| Crystal | Space group | Case | Method | Remark | Result |
|---|---|---|---|---|---|
| Sr4PBr5 | C2/m | - | r2SCAN+rVV10 | - | formation energy -2.2 eV/atom |
| α-Mg2P2O7 | P21/c | - | r2SCAN | - | electron effective mass 0.49 m_e |
| Sr2DyCu2GaO7 | Ima2 | - | r2SCAN | - | shear modulus 64.6 GPa; Young's modulus 166 GPa; Poisson ratio 0.28; density 6.41 g/cm³; hydrostatic bulk modulus 125 GPa; universal anisotropy index 0.24 |
| La4YCu5 | P4/mmm | - | r2SCAN | - | nearest neighbours (Y–Cu) 2.98 Å; nearest neighbours (La–Cu) 3.14 Å |
| CsZnAs | P6_3/mmc | - | r2SCAN | - | elastic constant C33 56.51 GPa; elastic constant C44 14.97 GPa; Poisson's ratio (Hill average) 0.221; longitudinal speed of sound in a polycrystal 3.628 km/s; transverse speed of sound in a polycrystal 2.172 km/s; elastic Debye temperature 228.6 K |
| ZnVO3F | P21/m | - | r2SCAN | - | highest phonon frequency 1061 cm-1; highest longitudinal phonon frequency at gamma 1061 cm-1; mean phonon frequency 361 cm-1; Debye temperature of the mean phonon frequency 692 K; widest phonon gap 90 cm-1; zero point energy 67.1 meV/atom |
| CdAlSbTe | Pmn21 | - | G0W0@r2SCAN (with r2SCAN's spin-orbit coupling added) | - | computed least direct gap by G0W0 with spin-orbit coupling 1.83 eV; computed excess of the least direct gap over the band gap by G0W0 with spin-orbit coupling 0.00 eV |
| Y4C7 (0 0 1) | P2_1/c | terminated by Y over Y | r2SCAN | - | surface energy 1.7 J/m2 |
| Sc5Sb2As2 | Cmce | - | r2SCAN | - | states at Fermi level with spin-orbit coupling 0.57 per eV per atom |
| vesignieite BaCu3V2O8(OH)2 | C2/m | - | r2SCAN | - | gap slope with pressure -10.4 meV/GPa; computed gap slope with log volume 0.95 eV; computed least direct gap slope with log volume 0.63 eV; log moment slope with log volume 0.16; hydrostatic bulk modulus 90.6 GPa |
| Cs2Al2As2O7 | Imm2 | - | r2SCAN | - | electrons per atom (filled shells, Cs 5p) 5.9; band centre from the valence band top (filled shells, Cs 5p) -7.20 eV; electrons per atom (filled shells, Al 3p) 0.8; band centre from the valence band top (filled shells, Al 3p) -3.91 eV; electrons per atom (filled shells, As 4s) 1.2; band centre from the valence band top (filled shells, As 4s) -6.96 eV |
| monoclinic Sm2Mo3O12 | - | - | r2SCAN | - | electronic permittivity 4.00; ionic permittivity 7.47; refractive index 2.00; birefringence 0.051; reflectance below the gap 0.111; electronic polarisability 28.4 Å³ per formula unit |
| V2B3 | Cmcm | dilute O-for-B substitution (O_B) | r2SCAN | with a chemical potential of -0.4 eV for the replaced atom | heat of solution from its element -0.32 eV |
| Ba2AgAuZn | P21/m | - | r2SCAN | - | interband ε2 (3 eV) 5.2; interband ε2 (5 eV) 3.9 |
| Ti5Ru4Ag | P4/mmm | - | r2SCAN | - | formation energy -0.6 eV/atom |
| Eu2Mg(BO3)2 | C2/m | - | r2SCAN | - | other spins edge below the valence band top 4.40 eV; other spins edge above the conduction band bottom 0.68 eV |
| Ag6Te2Se | C2/m | - | r2SCAN with spin–orbit coupling | The undoped crystal's own electrons and holes change the coefficient by 10 μV/K or more up to 10¹⁹ per cm³ at 300 K, up to 10²⁰ at 600 K and up to 10²⁰ at 900 K, and the second set's often at heavier doping and lower temperature too. Those values, of which some even have their sign reversed, hang on the gap, and on giving electrons and holes the same relaxation time. r2SCAN usually makes a gap too narrow. HSE06 gives these bands a gap of 0.07 eV | undoped conductivity over relaxation time (300 K) 0.41 ×10¹⁸ per Ω m s; undoped conductivity over relaxation time (600 K) 1.8 ×10¹⁸ per Ω m s; undoped conductivity over relaxation time (900 K) 3.8 ×10¹⁸ per Ω m s |
| Zn2ScSbO6 | R3 | - | r2SCAN | - | largest longitudinal e 0.89 C/m²; largest longitudinal d 3.7 pC/N; largest shear d 6.1 pC/N; size of hydrostatic d 3.9 pC/N; largest longitudinal g 24.1 mV m/N; largest thickness coupling k2 1.7 % |
| AgCd2InS4 | Cm | - | HSE06 with spin-orbit coupling where it matters, over all directions | - | electron effective mass 0.18 m_e |
| CuGeAsS | R3m | - | HSE06 | - | electronic permittivity 11.09; lowest optical vibration at Γ 67 cm⁻¹; highest vibration at Γ, with the longitudinal shift 425 cm⁻¹ |
| BCl3 | P6_3/m | at 1 GPa | PBEsol+D3(BJ) | - | lowest optical phonon at the zone centre (negative if imaginary) 54.34 cm⁻¹ |
| Sc3Cd2In | P-3m1 | - | r2SCAN+rVV10 | - | volume 22 Å³/atom |
| tetragonal Ti4O5(001)/cubic V3Ge(100) interface | - | - | r2SCAN+rVV10 | - | work of separation 3.08 J/m²; shortest distance across 1.97 Å; contact potential -1.60 eV |
| 4H-SiC | - | B-for-C substitution (B_C) | HSE06 | - | net spin moment (charge +1) 2 μB; net spin moment (charge 0) 1 μB; net spin moment (charge -1) 0 μB |